DFT results

TiTa3Mn2 in P4/mmm; r2SCAN; shear modulus 101 GPa; modulus of elasticity in tension 260 GPa; Poisson's ratio 0.29; crystal density 12.8 g/cm^3; inverse volume compressibility 208 GPa; A<sub>U</sub> 0.32
Mg₂SmH₇ in P4₁2₁2, no. 92; r2SCAN; shear modulus 48.0 GPa; modulus of elasticity in tension 117 GPa; Poisson's ratio 0.22; crystal density 3.81 g/cm^3; inverse volume compressibility 70.1 GPa; A<sub>U</sub> 0.19
indium gallium antimonide (InGa<sub>3</sub>Sb<sub>4</sub>) in P-43m; r2SCAN+rVV10; shear modulus 30 GPa; modulus of elasticity in tension 77 GPa
Ba4TiNb3O12 in Im-3m; r2SCAN+U; shear modulus 104 GPa; modulus of elasticity in tension 262 GPa; Poisson's ratio 0.26; crystal density 6.54 g/cm^3; inverse volume compressibility 182 GPa; A<sub>U</sub> 0.03
SrNi<sub>2</sub>(PO<sub>4</sub>)<sub>2</sub> in P-1; r2SCAN+U; shear modulus 48 GPa; modulus of elasticity in tension 121 GPa
cubic antiperovskite Ca<sub>3</sub>SiO; r2SCAN; shear modulus 56.2 GPa; modulus of elasticity in tension 131 GPa; Poisson's ratio 0.17; crystal density 2.64 g/cm^3; inverse volume compressibility 66.1 GPa; A<sub>U</sub> 0.01
Y<sub>2</sub>MgIr<sub>2</sub> intermetallic in P4/mbm; r2SCAN; shear modulus 30 GPa; modulus of elasticity in tension 82 GPa
lithium lutetium copper telluride (Li<sub>2</sub>LuCu<sub>2</sub>Te<sub>4</sub>) in C2/m; r2SCAN+D4; shear modulus 17 GPa; modulus of elasticity in tension 43 GPa
NdNiSb in F-43m; r2SCAN; shear modulus 49 GPa; modulus of elasticity in tension 125 GPa
barium silver copper fluoride (BaAg<sub>2</sub>CuF<sub>8</sub>) in I-4; r2SCAN; shear modulus 12.0 GPa; modulus of elasticity in tension 33.9 GPa; Poisson's ratio 0.41; crystal density 5.64 g/cm^3; inverse volume compressibility 59.9 GPa; A<sub>U</sub> 4.1
Mn3Cr(PO4)6 in R3; r2SCAN+U; shear modulus 54.5 GPa; modulus of elasticity in tension 132 GPa; Poisson's ratio 0.21; crystal density 3.24 g/cm^3; inverse volume compressibility 74.9 GPa; A<sub>U</sub> 0.37
zinc indium telluride in P-42m; r2SCAN+rVV10; shear modulus 18.2 GPa; modulus of elasticity in tension 46.5 GPa; Poisson's ratio 0.28; crystal density 5.71 g/cm^3; inverse volume compressibility 34.6 GPa; A<sub>U</sub> 0.89; vs measured: ZnIn2Te4 (defect chalcopyrite, I-4): density 5.83 g/cm³
Co<sub>3</sub>Ni intermetallic in Pmm2; r2SCAN; shear modulus 95.9 GPa; modulus of elasticity in tension 252 GPa; Poisson's ratio 0.31; crystal density 9.22 g/cm^3; inverse volume compressibility 227 GPa; A<sub>U</sub> 0.39
TaFe<sub>4</sub>Ir intermetallic in P3m1; r2SCAN; shear modulus 81 GPa; modulus of elasticity in tension 214 GPa
calcium bismuth vanadium oxide (CaBiVO<sub>5</sub>) in Pbca; r2SCAN+U; shear modulus 38 GPa; modulus of elasticity in tension 98 GPa
iron nickel phosphide (FeNiP) in P-62m; r2SCAN; shear modulus 77.9 GPa; modulus of elasticity in tension 203 GPa; Poisson's ratio 0.30; crystal density 7.16 g/cm^3; inverse volume compressibility 169 GPa; A<sub>U</sub> 0.05